Computed values

Q: What does DFT-HSE06 give for LiAu2Br5 (space group #1)?
A: The calculated minimum direct band gap is 1.23 eV, the calculated band gap including spin-orbit coupling is 1.21 eV and the calculated minimum vertical band gap in the presence of SOC is 1.22 eV.

Task: estimate the DFT-r2SCAN result for BaYGe4N7 (space group #186).
Answer: effective mass of electrons 0.27 m_e

Q: What does DFT-r2SCAN give for Y4PSeS2 (space group #10)?
A: The wavelength of the reflectance dip is 490 nm and the reflectivity at the dip is 9 %.

Q: What does DFT-r2SCAN give for LaPdSn2 (space group Cmcm) (remark: has imaginary modes)?
A: The phonon ω_min (imaginary modes negative) is -14 1/cm and the phonon cut-off frequency ν_max is 210 1/cm.

Task: estimate the DFT-PBEsol result for CdGeN2 (space group #166).
Answer: min. optical phonon freq. at Γ (imag. as negative) 78.51 1/cm

Q: What does r²SCAN+rVV10 give for Y6CN2 (space group #12)?
A: The volume dependence of the magnetic moment, ∂ln m/∂ln V is 0.60 and the inverse volume compressibility is 76.6 GPa.

Task: estimate the PET-OMat-S (machine-learned potential) result for Zr2Sn (space group #140).
Answer: min. optical phonon freq. at Γ (imag. as negative) 57.93 1/cm

Task: estimate the DFT-r2SCAN result for Sc4PtGa12 (space group #229).
Answer: density of states at the Fermi level with spin-orbit coupling 0.19 per eV per atom

Task: estimate the r²SCAN+rVV10 with HSE06 band edges result for Co_Ge in stannite Ag2CdGeSe4 (space group #121).
Answer: (+1/0) charge transition level above the VBM 0.15 eV, (+1/0) charge transition level below the CBM 0.72 eV, (0/−1) charge transition level above the VBM 0.51 eV and (0/−1) charge transition level below the CBM 0.37 eV

Task: estimate the r²SCAN+rVV10 result for YPt3 (110) [Pm-3m] on Sc2O3 (110) [Ia-3] (remark: this method failed a lab check: work of separation).
Answer: work of interfacial separation 1.57 J/m^2

Task: estimate the DFT-HSE06 result for C20H20CuN10O8 (space group #2).
Answer: calculated minimum direct band gap 3.29 eV

Q: What does r²SCAN+rVV10 give for Ba7SbS5 (space group #63)?
A: The magnetization is 0.024 T and the spin polarisation at the Fermi level is 45 %.

Task: estimate the r²SCAN+U result for monoclinic brownmillerite Ca2Co2O5 (space group #13).
Answer: hole effective density of states (Nv) at room temperature 1.5e+19 cm^-3, E(VB) − E(VB−1) in the spin channel of the valence-band maximum 0.08 eV and splitting between the highest spin-up and highest spin-down valence states 0.11 eV

Q: What does r²SCAN+rVV10 give for CsGaSe3 (space group #14)?
A: The K/G is 2.12, the longitudinal sound velocity v_L is 2.33 km/s, the S-wave velocity V_S is 1.25 km/s, the average elastic wave velocity v_m is 1.40 km/s, the θ_Debye is 132 K and the minimum lattice thermal conductivity κ_min is 0.27 W/mK.

Task: estimate the DFT-r2SCAN result for LaRh2Si2 (space group #129) (remark: metallic, and in good metals electrons carry most of the heat).
Answer: K/G 2.65, longitudinal sound velocity v_L 5.47 km/s, S-wave velocity V_S 2.74 km/s, average elastic wave velocity v_m 3.07 km/s, θ_Debye 352 K and minimum lattice thermal conductivity κ_min 0.90 W/mK
Experimentally, LaRh2Si2 (I4/mmm) has a Debye temperature of 330 K.

Q: What does r²SCAN+U+rVV10 give for NiFeCl5 (space group #15)?
A: The average volume of nickel atoms by Bader partitioning is 10.2 Å³, the average volume of iron atoms by Bader partitioning is 10.9 Å³ and the average volume of chlorine atoms by Bader partitioning is 28.4 Å³.